[HSE06] Si2ON2 (space group Cmc21), Fe on Si's site: zero-phonon line for hole capture in charge state -2 = 4.63 eV, lattice relaxation energy for hole capture by the -2 charge state = 0.80 eV, average vibrational quantum for hole capture by a center of charge -2 = 106 meV, S (Huang–Rhys, lower bound) for h⁺ capture at q = -2 = 7.5, classical barrier ΔE_b for non-radiative hole capture in the -2 charge state = 4.57 eV, PL peak position for radiative hole capture by the -2 charge state = 3.83 eV
[r²SCAN+rVV10] C7H6Cl2N4 (space group P21/c): average Bader charge of C = 0.41 e, average Bader charge of H = 0.10 e, average Bader charge of N = -0.76 e, average Bader charge of Cl = -0.23 e
[r²SCAN+U] NaVO₂ (space group C2/m): c_v at 298 K = 0.740 J/g·K
[r²SCAN] CdZn₂O₃ (space group Cc): c_v at 298 K = 0.420 J/g·K
[HSE06] 4H-SiC, N–S defect pair (N_C–S_C): (3+/2+) CTL above the VBM = 2.01 eV, (3+/2+) CTL below the CBM = 1.13 eV, (2+/+) CTL above the VBM = 2.06 eV, (2+/+) CTL below the CBM = 1.08 eV, (+/0) CTL above the VBM = 3.07 eV, donor ionization energy (+/0) = 0.07 eV
[PBEsol] La₄Rh₂Cu₃Au (space group Cm): mean density of states in a window of roughly ±0.2 eV centred on E_F = 0.630 states/eV per atom
[r²SCAN] NbVFe (space group Imma): absolute value of the nuclear quadrupole coupling constant of vanadium = 1.30 MHz, position of the highest-frequency peak in the vanadium NQR spectrum = 0.278 MHz, principal component of the electric field gradient at the iron site = 0.69 ×10²¹ V/m², asymmetry parameter of the electric field gradient at Fe = 0.19
[r²SCAN+U] BiFeWO₆ (space group Pna2₁): calculated smallest direct band-gap energy E_g,dir = 2.27 eV
[r²SCAN+rVV10 with HSE06 band edges] cubic ZrO₂(111)/tetragonal NiF₂(100) stack: valence-band offset (ZrO₂ minus NiF₂) = 0.514 eV, conduction-band offset (ZrO₂ minus NiF₂) = -0.480 eV
[r²SCAN] Ac₂Pt₃GaSi₄ (space group P-4m2): D(E_F) with spin-orbit interaction = 0.32 per eV per atom
[r²SCAN] LaPd₄Au (space group F-43m): plasma frequency = 4.41 eV, Fermi velocity v_F (rms) = 5.02 ×10⁵ m/s, product of resistivity and mean free path = 12.8 ×10⁻¹⁶ Ω m²
[r²SCAN] V4Si2C (space group Pbam), (100) surface, ending in V over V and Si: mean tensile surface stress (τ_11 + τ_22)/2 = 1.3 N/m